Ru5V2SiB2 (P4/mbm, tetragonal) by r²SCAN => field gradient Vzz (V) 3.56 ×10²¹ V/m², field gradient's asymmetry (V) 0.52, quadrupole coupling size (V) 4.48 MHz, highest NQR line (V) 0.933 MHz, field gradient Vzz (Si) 2.48 ×10²¹ V/m², field gradient's asymmetry (Si) 0.00
V4CAs2 (Pbam, orthorhombic) by r²SCAN => field gradient Vzz (C) -0.58 ×10²¹ V/m², field gradient's asymmetry (C) 0.72, field gradient Vzz (As) -8.27 ×10²¹ V/m², field gradient's asymmetry (As) 0.70, quadrupole coupling size (As) 62.2 MHz, highest NQR line (As) 33.5 MHz
In3Hf4Y2N3 (C2/c, monoclinic) by r²SCAN => field gradient Vzz (Y) 4.32 ×10²¹ V/m², field gradient's asymmetry (Y) 0.43
Cu2BaS2 (I4_1/amd, tetragonal) by r²SCAN => field gradient Vzz (Ba) 1.83 ×10²¹ V/m², field gradient's asymmetry (Ba) 0.00, quadrupole coupling size (Ba) 10.4 MHz, highest NQR line (Ba) 5.22 MHz, field gradient Vzz (Cu) -10.5 ×10²¹ V/m², field gradient's asymmetry (Cu) 0.14
ZrPuBa2O6 (Fm-3m, cubic) by r2SCAN+U => field gradient Vzz (Ba) 0.48 ×10²¹ V/m², field gradient's asymmetry (Ba) 0.00, quadrupole coupling size (Ba) 2.75 MHz, highest NQR line (Ba) 1.37 MHz, field gradient Vzz (Zr) 1.21 ×10²¹ V/m², field gradient's asymmetry (Zr) 0.00
Cr2SrF6 (C2/m, monoclinic) by r2SCAN+U => field gradient Vzz (Sr) 3.87 ×10²¹ V/m², field gradient's asymmetry (Sr) 0.65, quadrupole coupling size (Sr) 28.6 MHz, highest NQR line (Sr) 4.59 MHz, field gradient Vzz (Cr) -4.90 ×10²¹ V/m², field gradient's asymmetry (Cr) 0.17
Sc6C2SeS3 (C2/m, monoclinic) by r²SCAN => field gradient Vzz (C) -0.42 ×10²¹ V/m², field gradient's asymmetry (C) 0.30, field gradient Vzz (Se) 4.23 ×10²¹ V/m², field gradient's asymmetry (Se) 0.33
MnCo2O6 (P-1, triclinic) by r2SCAN+U+rVV10 => field gradient Vzz (Co) 11.9 ×10²¹ V/m², field gradient's asymmetry (Co) 0.91, quadrupole coupling size (Co) 121 MHz, highest NQR line (Co) 23.6 MHz, field gradient Vzz (Mn) 2.15 ×10²¹ V/m², field gradient's asymmetry (Mn) 0.58
Tl2PdRhLi4 (P-4m2, tetragonal) by r²SCAN => field gradient Vzz (Rh) -0.51 ×10²¹ V/m², field gradient's asymmetry (Rh) 0.00, field gradient Vzz (Pd) 0.53 ×10²¹ V/m², field gradient's asymmetry (Pd) 0.00, quadrupole coupling size (Pd) 8.39 MHz, highest NQR line (Pd) 2.52 MHz
AgCu4Yb (F-43m, cubic) by r²SCAN => field gradient Vzz (Yb) 0.00 ×10²¹ V/m², field gradient Vzz (Cu) -4.30 ×10²¹ V/m², field gradient's asymmetry (Cu) 0.00, quadrupole coupling size (Cu) 22.9 MHz, highest NQR line (Cu) 11.4 MHz, field gradient Vzz (Ag) 0.00 ×10²¹ V/m²
V2AgLiO4F4 (P2/c, monoclinic) by r²SCAN => field gradient Vzz (Li) 0.036 ×10²¹ V/m², field gradient's asymmetry (Li) 0.37, quadrupole coupling size (Li) 0.035 MHz, highest NQR line (Li) 0.018 MHz, field gradient Vzz (Ag) -3.82 ×10²¹ V/m², field gradient's asymmetry (Ag) 0.24
ZnPtNi2 (I-4m2, tetragonal) by r²SCAN => field gradient Vzz (Zn) -1.49 ×10²¹ V/m², field gradient's asymmetry (Zn) 0.00, quadrupole coupling size (Zn) 4.41 MHz, highest NQR line (Zn) 1.32 MHz